Computed values

We ran r2SCAN meta-GGA on YRh6Zn5 (Immm) and found that its energy above the convex hull is 22 meV atom⁻¹, its cohesive energy of the solid is 4.18 eV/atom, its DOS at E_F is 0.44 per eV per atom, its unenhanced Sommerfeld coefficient γ is 12.5 mJ/(mol K²) and its calculated density is 10 g cm⁻³.

When RbGaSnTe3 (Cmcm) is calculated with r2SCAN+rVV10, the energy above the convex hull is 26 meV atom⁻¹, the cohesive energy of the solid is 3.11 eV/atom, the DOS at E_F is 0.06 per eV per atom, the unenhanced Sommerfeld coefficient γ is 0.78 mJ/(mol K²), the calculated density is 5.22 g cm⁻³ and the spin-orbit-corrected formation energy per atom is -0.625 eV/atom.

We ran r2SCAN+U on MnScInF6 (P312) and found that its constant-volume heat capacity at 50 K is 64.8 J/(mol K), its constant-volume heat capacity at 100 K is 115.2 J/(mol K), its constant-volume heat capacity at 200 K is 173.7 J/(mol K), its constant-volume heat capacity at 298 K is 197.1 J/(mol K), its constant-volume heat capacity at 600 K is 216.9 J/(mol K) and its constant-volume heat capacity at 1000 K is 221.4 J/(mol K).

We ran r2SCAN meta-GGA on Cu5Sn (No. 12) and found that its energy above the convex hull is 48 meV atom⁻¹, its cohesive energy of the solid is 3.74 eV/atom, its DOS at E_F is 0.28 per eV per atom, its unenhanced Sommerfeld coefficient γ is 4.02 mJ/(mol K²), its calculated density is 9.19 g cm⁻³ and its spin-orbit-corrected formation energy per atom is 0.049 eV/atom.

We ran r2SCAN+rVV10 on amorphous C91H9 at 2.276 g/cm³ (remark: a learned potential made the glass) and found that its S_vib(300 K) is 0.646 k_B per atom and its zero-point vibrational energy (ZPVE) is 177 meV atom⁻¹.

We ran PBEsol+DMFT on the (1 1 0) surface of Zr3Mn2Zn (No. 123) (4.5 Å film) and found that its electronic heat capacity coefficient is 55.620 mJ/(mol K²).

When B2PSb (I-42d) is calculated with r2SCAN meta-GGA, the entropy S at T = 298.15 K is 60.04 J/(mol K).

When Hf2VSe3Te3 (P3m1) is calculated with PBEsol+DMFT, the electronic heat capacity coefficient is 44.919 mJ/(mol K²).

When Ag6Au2Al (No. 12) is calculated with r2SCAN meta-GGA, the energy above the convex hull is 55 meV atom⁻¹, the cohesive energy of the solid is 3.14 eV/atom, the DOS at E_F is 0.26 per eV per atom, the unenhanced Sommerfeld coefficient γ is 5.58 mJ/(mol K²), the calculated density is 11.45 g cm⁻³ and the spin-orbit-corrected formation energy per atom is -0.070 eV/atom.

We ran a learned potential, harmonic, on a structure that the potential relaxed and DFT didn't on Zn2Fe(PO4)2 (No. 147) and found that its edge ratio ν_high/ν_low of the lowest-lying vibrational band gap predicted by an ML potential (1 for a gapless spectrum) is 1.13, its MLIP zero-point energy E_ZPE is 87.4 meV atom⁻¹ and its vibrational contribution to the entropy at T = 298 K (ML potential) is 231 J/(mol K).

When Ni5Zn2Sb (No. 139) is calculated with r2SCAN meta-GGA, the energy above the convex hull is 27 meV atom⁻¹, the cohesive energy of the solid is 3.76 eV/atom, the DOS at E_F is 0.52 per eV per atom, the unenhanced Sommerfeld coefficient γ is 9.84 mJ/(mol K²), the calculated density is 9.38 g cm⁻³ and the spin-orbit-corrected formation energy per atom is -0.162 eV/atom.

We ran r2SCAN meta-GGA on GeSi2As4 (No. 121) and found that its phonon contribution to the entropy (T = 50 K) is 21.7 J/(mol K), its phonon contribution to the entropy (T = 100 K) is 67.9 J/(mol K), its phonon contribution to the entropy (T = 200 K) is 149.8 J/(mol K), its phonon contribution to the entropy (T = 298 K) is 209.3 J/(mol K), its phonon contribution to the entropy (T = 600 K) is 324.8 J/(mol K) and its phonon contribution to the entropy (T = 1000 K) is 412.3 J/(mol K).

When Y4NbN5 (No. 79) is calculated with PBEsol+DMFT, the electronic heat capacity coefficient is 6.84 mJ/(mol K²).

When TiSn3O8 (Immm) is calculated with r2SCAN meta-GGA, the phonon contribution to the entropy (T = 50 K) is 8 J/(mol K), the phonon contribution to the entropy (T = 100 K) is 43 J/(mol K), the phonon contribution to the entropy (T = 200 K) is 128 J/(mol K), the phonon contribution to the entropy (T = 298 K) is 208 J/(mol K), the phonon contribution to the entropy (T = 600 K) is 384 J/(mol K) and the phonon contribution to the entropy (T = 1000 K) is 529 J/(mol K).

We ran r2SCAN meta-GGA on amorphous Fe69Si16Ta10P5 (remark: a learned potential made the glass) and found that its S_vib(300 K) is 3.42 k_B per atom and its zero-point vibrational energy (ZPVE) is 39.9 meV atom⁻¹.

When ZnCrF6 (No. 148) is calculated with r2SCAN+U, the constant-volume heat capacity at 50 K is 28.8 J/(mol K), the constant-volume heat capacity at 100 K is 77.6 J/(mol K), the constant-volume heat capacity at 200 K is 136.8 J/(mol K), the constant-volume heat capacity at 298 K is 164.0 J/(mol K), the constant-volume heat capacity at 600 K is 188.8 J/(mol K) and the constant-volume heat capacity at 1000 K is 195.2 J/(mol K).

We ran PBEsol+DMFT on HfNi2Al5 (No. 139) and found that its electronic heat capacity coefficient is 5.816 mJ/(mol K²).

When Rb4HgBi2 (R-3m) is calculated with r2SCAN+rVV10, the phonon contribution to the entropy (T = 50 K) is 127.4 J/(mol K), the phonon contribution to the entropy (T = 100 K) is 231.7 J/(mol K), the phonon contribution to the entropy (T = 200 K) is 347.9 J/(mol K), the phonon contribution to the entropy (T = 298 K) is 416.5 J/(mol K), the phonon contribution to the entropy (T = 600 K) is 538.3 J/(mol K) and the phonon contribution to the entropy (T = 1000 K) is 627.2 J/(mol K).

When DyRh4B4 (P42/nmc) is calculated with r2SCAN meta-GGA, the phonon contribution to the entropy (T = 50 K) is 18.9 J/(mol K), the phonon contribution to the entropy (T = 100 K) is 67.5 J/(mol K), the phonon contribution to the entropy (T = 200 K) is 154.8 J/(mol K), the phonon contribution to the entropy (T = 298 K) is 223.2 J/(mol K), the phonon contribution to the entropy (T = 600 K) is 363.6 J/(mol K) and the phonon contribution to the entropy (T = 1000 K) is 474.3 J/(mol K).

When InSiP (No. 160) is calculated with DFT (PBEsol), the lowest Γ-point phonon frequency excluding acoustic modes (imaginary reported as negative) is 45.81 cm-1, the coefficient of linear expansion at room temperature averaged over the three principal axes is 4.236 ×10⁻⁶ K⁻¹, the macroscopic Grüneisen parameter at room temperature is 0.592, the C_p at room temperature is 65.64 J/(mol K) and the entropy S at T = 298.15 K is 83.43 J/(mol K).

When Sc4HfZr3N8 (No. 166) is calculated with r2SCAN meta-GGA, the energy above the convex hull is 10 meV atom⁻¹, the cohesive energy of the solid is 6.96 eV/atom, the DOS at E_F is 0.24 per eV per atom, the unenhanced Sommerfeld coefficient γ is 9.1 mJ/(mol K²), the calculated density is 6.63 g cm⁻³ and the spin-orbit-corrected formation energy per atom is -2.098 eV/atom.

When Ca8NiAu2 (No. 12) is calculated with r2SCAN meta-GGA, the energy above the convex hull is 75 meV atom⁻¹, the cohesive energy of the solid is 2.87 eV/atom, the DOS at E_F is 0.74 per eV per atom, the unenhanced Sommerfeld coefficient γ is 19.2 mJ/(mol K²), the calculated density is 3.61 g cm⁻³ and the spin-orbit-corrected formation energy per atom is -0.319 eV/atom.

When rock-salt scandium arsenide (ScAs) is calculated with DFT (PBEsol) (remark: doubtful: differences from other cells or methods may come from unequal k-meshes, smearings or other settings), the C_p at room temperature is 46.94 J/(mol K) and the entropy S at T = 298.15 K is 58.56 J/(mol K).

We ran r2SCAN meta-GGA on PrPtSi (No. 109) (remark: 4f levels left out) and found that its energy above the convex hull is 0.0 meV atom⁻¹, its DOS at E_F is 0.67 per eV per atom, its unenhanced Sommerfeld coefficient γ is 4.71 mJ/(mol K²), its calculated density is 9.30 g cm⁻³ and its spin-orbit-corrected formation energy per atom is -1.205 eV/atom.